{"formula": "R-Nb2O5", "sg": "C2/m", "case": "interstitial O, in the growth that favours it most", "xc": "r2SCAN with HSE06 band edges", "remark": "further charges may be stable", "formation energy (charge -2, Fermi level at VBM) [eV]": 5.26}
{"formula": "HgCuAgGeS4", "sg": "I-4", "case": "Mg atom occupying a Cu lattice site (Mg_Cu), growth conditions most conducive to defect formation", "xc": "r2SCAN with HSE06 band edges", "formation energy (charge +1, Fermi level at VBM) [eV]": -0.31, "formation energy (charge 0, Fermi level at VBM) [eV]": 0.72}
{"formula": "GaMg2SbN4", "sg": "Pmn21", "case": "Fe atom occupying a Mg lattice site (Fe_Mg), host decomposition products as atomic reservoirs", "xc": "r2SCAN with HSE06 band edges", "formation energy (charge 0, Fermi level at VBM) [eV]": 1.45}
{"formula": "cubic GaSb", "case": "interstitial Fe atom (Fe_i), growth conditions most conducive to defect formation", "xc": "r2SCAN+rVV10 with HSE06 band edges", "remark": "further charges may be stable", "formation energy (charge +3, Fermi level at VBM) [eV]": 2.75, "formation energy (charge +2, Fermi level at VBM) [eV]": 2.14, "formation energy (charge +1, Fermi level at VBM) [eV]": 1.90, "formation energy (charge 0, Fermi level at VBM) [eV]": 2.54, "formation energy (charge -1, Fermi level at VBM) [eV]": 4.08, "formation energy (charge -2, Fermi level at VBM) [eV]": 5.26}
{"formula": "K2AlF5·H2O", "sg": "Cmcm", "case": "Ba on K's site, in the growth that favours it most", "xc": "r2SCAN with HSE06 band edges", "formation energy (charge +1, Fermi level at VBM) [eV]": -3.46, "formation energy (charge -1, Fermi level at VBM) [eV]": 10.25}
{"formula": "K3SeO4F", "sg": "I4/mcm", "case": "Cl atom occupying an O lattice site (Cl_O), growth conditions most conducive to defect formation", "xc": "r2SCAN with HSE06 band edges", "formation energy (charge +1, Fermi level at VBM) [eV]": -0.19, "formation energy (charge 0, Fermi level at VBM) [eV]": 2.58, "formation energy (charge -1, Fermi level at VBM) [eV]": 5.99}
{"formula": "SnCdCu2Se3S", "sg": "Cm", "case": "Sb atom occupying a Sn lattice site (Sb_Sn), growth conditions most conducive to defect formation", "xc": "r2SCAN with HSE06 band edges", "formation energy (charge +1, Fermi level at VBM) [eV]": 0.25, "formation energy (charge 0, Fermi level at VBM) [eV]": 0.87, "formation energy (charge -1, Fermi level at VBM) [eV]": 1.84}
{"formula": "MoWS4", "sg": "P-6m2", "case": "Mo self-interstitial (Mo_i), growth conditions most conducive to defect formation", "xc": "r2SCAN+rVV10 with HSE06 band edges", "remark": "further charges may be stable", "formation energy (charge +3, Fermi level at VBM) [eV]": 2.34, "formation energy (charge +2, Fermi level at VBM) [eV]": 2.82, "formation energy (charge +1, Fermi level at VBM) [eV]": 3.69, "formation energy (charge 0, Fermi level at VBM) [eV]": 4.86, "formation energy (charge -1, Fermi level at VBM) [eV]": 5.86, "formation energy (charge -2, Fermi level at VBM) [eV]": 7.87}
{"formula": "SnZn2SiN4", "sg": "Pmn21", "case": "P atom occupying a Si lattice site (P_Si), host decomposition products as atomic reservoirs", "xc": "r2SCAN with HSE06 band edges", "formation energy (charge +1, Fermi level at VBM) [eV]": -1.42, "formation energy (charge 0, Fermi level at VBM) [eV]": 1.10}
{"formula": "Al2SrGeO6", "sg": "C2/c", "case": "Mg atom occupying an Al lattice site (Mg_Al), growth conditions most conducive to defect formation", "xc": "r2SCAN with HSE06 band edges", "formation energy (charge +1, Fermi level at VBM) [eV]": 2.04, "formation energy (charge 0, Fermi level at VBM) [eV]": 2.92, "formation energy (charge -1, Fermi level at VBM) [eV]": 4.00}
{"formula": "BaAg2S2", "sg": "P-3m1", "case": "Sr on Ag's site, in the growth that favours it most", "xc": "r2SCAN with HSE06 band edges", "formation energy (charge +1, Fermi level at VBM) [eV]": 0.45, "formation energy (charge 0, Fermi level at VBM) [eV]": 2.41}
{"formula": "La2GaN3", "sg": "C2/c", "case": "N on Ga's site, in equilibrium with the phases into which the crystal would decompose", "xc": "r2SCAN with HSE06 band edges", "formation energy (charge +2, Fermi level at VBM) [eV]": 2.34, "formation energy (charge +1, Fermi level at VBM) [eV]": 4.13, "formation energy (charge 0, Fermi level at VBM) [eV]": 4.86}
{"formula": "Sn8Ba13Si6As22", "sg": "I-42m", "case": "La atom occupying a Ba lattice site (La_Ba), 16j site at (0.13, 0.37, 0.58), most favorable growth conditions for the defect", "xc": "r2SCAN+rVV10 with HSE06 band edges", "remark": "further charges may be stable", "formation energy (charge +1, Fermi level at VBM) [eV]": 0.07, "formation energy (charge -1, Fermi level at VBM) [eV]": 2.14}
{"formula": "Mg4HgS5", "sg": "R3m", "case": "Li on Mg's site, site 3a at 0 0 0, in the growth that favours it most", "xc": "r2SCAN with HSE06 band edges", "formation energy (charge +1, Fermi level at VBM) [eV]": 0.98, "formation energy (charge 0, Fermi level at VBM) [eV]": 0.86, "formation energy (charge -1, Fermi level at VBM) [eV]": 1.24}
{"formula": "BaGa2As2", "sg": "P21/c", "case": "Sn on As's site, site 4e at 0.24 0.68 0.05, in the growth that favours it most", "xc": "r2SCAN+rVV10 with HSE06 band edges", "formation energy (charge -1, Fermi level at VBM) [eV]": 1.52}
{"formula": "LaCuS2", "sg": "P21/c", "case": "P on S's site, site 4e at 0.42 0.12 0.72, in the growth that favours it most", "xc": "r2SCAN with HSE06 band edges", "formation energy (charge -1, Fermi level at VBM) [eV]": 2.06}
{"formula": "Sn(PF6)F", "sg": "P1", "case": "interstitial Li, in the growth that favours it most", "xc": "r2SCAN+rVV10 with HSE06 band edges", "remark": "further charges may be stable", "formation energy (charge +1, Fermi level at VBM) [eV]": -2.51}
{"formula": "langasite-type NbAl3Ca3Si2O14", "case": "interstitial H atom (H_i), growth conditions most conducive to defect formation", "xc": "r2SCAN with HSE06 band edges", "formation energy (charge +1, Fermi level at VBM) [eV]": -2.43, "formation energy (charge 0, Fermi level at VBM) [eV]": 1.79, "formation energy (charge -1, Fermi level at VBM) [eV]": 6.78}
{"formula": "La5Li5Si4N12", "sg": "P-4b2", "case": "interstitial H atom (H_i), growth conditions most conducive to defect formation", "xc": "r2SCAN with HSE06 band edges", "remark": "further charges may be stable", "formation energy (charge +1, Fermi level at VBM) [eV]": -1.18, "formation energy (charge -1, Fermi level at VBM) [eV]": 3.60}
{"formula": "AgBaP3O9", "sg": "P212121", "case": "vacancy on the O sublattice (V_O), Wyckoff position 4a at (0.19, 0.7, 0.13), chemical potentials most favourable to the defect", "xc": "r2SCAN with HSE06 band edges", "remark": "further charges may be stable", "formation energy (charge 0, Fermi level at VBM) [eV]": 2.20}
{"formula": "Ga2MgBa2P4", "sg": "C2/m", "case": "Fe atom occupying a Mg lattice site (Fe_Mg), growth conditions most conducive to defect formation", "xc": "r2SCAN with HSE06 band edges", "formation energy (charge +4, Fermi level at VBM) [eV]": 0.07, "formation energy (charge +3, Fermi level at VBM) [eV]": -0.06, "formation energy (charge +2, Fermi level at VBM) [eV]": 0.23, "formation energy (charge +1, Fermi level at VBM) [eV]": 1.01, "formation energy (charge 0, Fermi level at VBM) [eV]": 1.29, "formation energy (charge -1, Fermi level at VBM) [eV]": 2.95}
{"formula": "Ba2BO3Br", "sg": "P-3m1", "case": "vacancy on the B sublattice (V_B), growth conditions most conducive to defect formation", "xc": "r2SCAN with HSE06 band edges", "formation energy (charge +2, Fermi level at VBM) [eV]": 0.25, "formation energy (charge +1, Fermi level at VBM) [eV]": 0.86, "formation energy (charge 0, Fermi level at VBM) [eV]": 3.07, "formation energy (charge -1, Fermi level at VBM) [eV]": 5.30, "formation energy (charge -2, Fermi level at VBM) [eV]": 8.43, "formation energy (charge -3, Fermi level at VBM) [eV]": 11.66}
{"formula": "skutterudite Co2Ge3Te3", "sg": "R-3", "case": "interstitial H atom (H_i), growth conditions most conducive to defect formation", "xc": "r2SCAN with HSE06 band edges", "formation energy (charge +1, Fermi level at VBM) [eV]": 0.81, "formation energy (charge -1, Fermi level at VBM) [eV]": 1.81}
{"formula": "InBr3", "sg": "R-3", "case": "Mg atom occupying an In lattice site (Mg_In), growth conditions most conducive to defect formation", "xc": "r2SCAN+rVV10 with HSE06 band edges", "remark": "further charges may be stable", "formation energy (charge 0, Fermi level at VBM) [eV]": 1.56, "formation energy (charge -1, Fermi level at VBM) [eV]": 2.98}